Simulation summary

r2SCAN+rVV10 predicts that DySi₃O (space group P-3m1) has a heat of formation of -1.46 eV/atom. HSE06 gives La₃CoO₆ (space group Cmc2₁) a maximum absolute site-projected moment within Co spheres of 2.85 μB and a maximum absolute site-projected moment within O spheres of 0.26 μB. r²SCAN predicts that LaScCu₂As₄ (space group P4mm) has an unscreened plasma energy of the conduction electrons of 4.91 eV, a smallest principal Drude plasma energy ħω_p of 1.14 eV, a lowest plasmon frequency of 15.96 eV, a solar-weighted absorptance of an optically thick sample of 45 %, a T_vis of a 10 nm film of 28 % and a bandwidth of hyperbolic dispersion of 0.82 eV. r²SCAN predicts that Ag2MgGeS4 (space group I-4) has a theoretical energy band gap of 1.74 eV. PBEsol gives Au₄Pd₃ (space group I4/mmm) (on the lattice of Au4Cu3) a lowest ω_opt(Γ) (< 0 if imaginary) of 73.07 cm-1. r2SCAN with spin–orbit coupling predicts that Tl₂TcI₂Cl₄ (space group C2/m) has a MCA constant of 0.076 MJ/m³ and a magnetic anisotropy energy (MAE) of 0.13 meV per magnetic atom. r²SCAN predicts that a neutral barium vacancy (next to 3 Br, 1 Pd and 2 Pt) in Ba₄PtPdBr₂ (space group P2/m) (32-atom cell) has an average displacement of first-nearest-neighbor atoms away from the defect site of -0.263 angstrom and a maximum displacement of a host atom from its unrelaxed position of 1.831 angstrom. r2SCAN+rVV10 predicts that Y₂BiO₅ (space group P2₁/c) has a magnetic moment per atom of 0.00 μB/atom. r2SCAN+rVV10 gives LaNiCu₂ (space group Pmma) a magnetic moment per atom of 0.00 μB/atom. HSE06 gives magnesium telluride (MgTe) (space group F-43m) (+2.4% uniaxial strain along [001], other dimensions held) a theoretical direct band gap of 3.109 eV. In experiments on unstrained MgTe (zincblende, F-43m), the band gap is 3.4 eV (direct, low temperature). r²SCAN gives VMoNi2 (space group P4/mmm) a bare plasma frequency ω_pl of 5.35 eV, a square root of the mean-square Fermi velocity of 4.35 ×10⁵ m/s, a product of resistivity and mean free path of 8.34 ×10⁻¹⁶ Ω m², a smallest principal plasma frequency of 4.93 eV, a maximum plasma frequency of 5.54 eV and a resistivity–mean free path product along the best axis of 7.82 ×10⁻¹⁶ Ω m². PBEsol predicts that TiV₂C₂ (space group Immm) has a Θ_D (elastic) of 788.3 K. r2SCAN+rVV10 predicts that cubic indium phosphide (110) covered by rhombohedral Sr₃P₂O₈ (01-12) has a work of separation per unit area of 0.495 J/m2, a shortest distance across the interface of 2.31 angstrom and an interfacial dipole energy of -1.46 eV. HSE06 predicts that CsTmCoS₃ (space group Cmcm) (remark: 4f levels left out) has a theoretical direct band gap of 2.54 eV. r²SCAN predicts that BaSr2PtO6 (space group P21/c) has a ratio of bulk modulus to shear modulus of 2.82, a longitudinal wave velocity of 4.66 km s⁻¹, a transverse sound velocity of 2.29 km s⁻¹, a mean sound velocity v_m of 2.57 km s⁻¹, a Debye temperature of 306 K and a κ_L,min of 0.82 W m⁻¹ K⁻¹. r2SCAN+rVV10 shifted to the HSE06 gap gives Ag₂HgSnTe₃S (space group Cm) a theoretical optical absorption onset relative to E_g of 0.03 eV, a direct optical absorption onset E_onset at 10 μm⁻¹ of 1.45 eV, an α at 589 nm (direct transitions only) of 24 per μm and a theoretical maximum power conversion efficiency of a 0.5 μm thick solar cell from direct absorption of 16.6 %. r2SCAN with HSE06 band edges predicts that the YNi₃/beryllium telluride (001) interface (remark: this method failed its lab check) has an electron injection barrier of 0.94 eV and a hole injection barrier of 1.47 eV. r²SCAN predicts that Mn₃Fe₃Ga₂ (space group Pmmm) has a magnetic moment per atom of 0.00 μB/atom. r²SCAN gives SrCuAu₄Al₂ (space group R-3m) a (ρλ)_max (worst transport axis) of 36.2 ×10⁻¹⁶ Ω m². r²SCAN gives Sc4Ni2Pt (space group R-3m) a (ρλ)_max (worst transport axis) of 15.3 ×10⁻¹⁶ Ω m². r2SCAN+rVV10 shifted to the HSE06 gap predicts that RbTlTe₅ (space group Cm) has a refractive index for 589 nm light polarised at an angle of 41° to the a-axis of 2.71, an index of refraction along b at a wavelength of 589 nm of 5.00 and a 589 nm refractive index for polarization 14° off the c-axis of 5.64. r²SCAN gives NiPdSn₄ (space group P4/mmm) an interband ε_2 at 3 eV of 14 and an interband ε_2 at 5 eV of 7.0. r2SCAN+rVV10 gives amorphous 61.1HfO₂-22.1TiO₂-11.6SiO₂-5.3Y₂O₃ (mol%) (remark: a learned potential made the glass) a mass density ρ_m of 7.18 g/cc. r2SCAN+U predicts that Cs4Pu3O10 (space group P-1) has a number of electrons in occupied 2p states per O atom of 4.7 and an O 2p-band center vs. VBM (occupied states) of -2.92 eV. r²SCAN predicts that Ta₅NbMo₆ (space group Immm) (remark: metallic, and in good metals electrons carry most of the heat) has a ratio of bulk modulus to shear modulus of 3.00, a longitudinal wave velocity of 5.13 km s⁻¹, a transverse sound velocity of 2.46 km s⁻¹, a mean sound velocity v_m of 2.77 km s⁻¹, a Debye temperature of 323 K and a κ_L,min of 0.86 W m⁻¹ K⁻¹. r²SCAN predicts that RbAuO₂ (space group Cmcm) (at 300 K) has a median mean free path of heat-carrying phonons of 11 nm, a median group velocity of heat-carrying phonons of 3.2 km s⁻¹ and a median lifetime of the phonons responsible for heat conduction of 2.7 ps. MACE-MPA-0 (machine-learned potential) predicts that Hf₅Cu (space group P4/mmm) has a mean atomic volume of 20.5 A^3/atom. r2SCAN+rVV10 gives a-Ge₄₁Se₅₉ (remark: a learned potential made the glass) a ⟨Z*⟩ of Ge of 2.30 e and a ⟨Z*⟩ of Se of -1.60 e. HSE06 gives ordered LiBr₀.₅Cl₀.₅ (space group P3m1) a theoretical energy band gap of 6.36 eV. r²SCAN predicts that AgAuO2 (space group Pmna) has an average Bader volume per Ag atom of 19.2 Å³, an average Bader volume per Au atom of 17.4 Å³ and an average Bader volume per O atom of 11.0 Å³. r²SCAN gives a (100) slab of Sr₂GaSbP (space group P2₁/m) (7.0 Å film) a density of states N(E) averaged over approximately E_F ± 0.2 eV of 0.276 states/eV per atom. r2SCAN+rVV10 gives Rb₃Tl₃SrBr₈ (space group R-3m) a splitting of the top two valence bands of 0.00 eV.